Calculated properties

We ran HISS on the (11-20) surface plane of NbRuCo (P6<sub>3</sub>/mmc) (8.4 Å thick) and found that its theoretical VBM–CBM gap is 0.00 eV.
We ran DFT-PBEsol on Nb<sub>16</sub>CrAl<sub>7</sub>C<sub>8</sub> (P-6m2) and found that its ρ<sub>calc</sub> is 6.60 g/cm^3 and its D(E<sub>F</sub>) is 0.47 per eV per atom.
We ran DFT-r2SCAN on TiV4S8 (P63/mmc) and found that its d<sub>NN</sub>(V–S) is 2.32 Å and its d<sub>NN</sub>(Ti–S) is 2.43 Å.
When the (110) surface plane of Ba<sub>3</sub>Ga<sub>10</sub>GeO<sub>20</sub> (C2/m) (terminated by O over Ga and O, from the bulk band edges) is calculated with DFT-r2SCAN, the valence band maximum below the vacuum level is 7.14 eV.
We ran r2SCANh on ScRhTe (F-43m) (remark: without LO-TO splitting) and found that its highest phonon wavenumber at q = 0 (without LO–TO splitting) is 229 cm⁻¹.
We ran DFT-r2SCAN on K2HgCl4·H2O (Pbam) (remark: without LO-TO splitting) and found that its highest phonon wavenumber at q = 0 (without LO–TO splitting) is 3624 cm⁻¹.
We ran PET-OMAD-S (machine-learned potential) on AlGa4Sb2As3 (Cm) and found that its G<sub>H</sub> is 33.73 GPa, its E<sub>Hill</sub> is 84.55 GPa, its maximum phonon frequency at Γ (simulation cell) is 343.7 cm⁻¹, its ΔH<sub>mix</sub> relative to Al<sub>5</sub>Sb<sub>2</sub>As<sub>3</sub> (Cm) and Ga<sub>5</sub>Sb<sub>2</sub>As<sub>3</sub> (Cm) is -2.066 meV atom⁻¹, its ν<sub>VRH</sub> is 0.253 and its hardness (Vickers, empirical estimate) is 5.093 GPa.
We ran DFT-r2SCAN on Nb₂Co₂AlBi (I4̄2d, #122) and found that its d<sub>NN</sub>(Nb–Co) is 2.44 Å, its d<sub>NN</sub>(Co–Al) is 2.50 Å and its d<sub>NN</sub>(Co–Bi) is 2.61 Å.